According to r²SCAN, the N_{O}-F_{O} complex in θ-aluminium oxide (C2/m) has a metastable transition level above valence band (-1/-2) of 5.29 eV.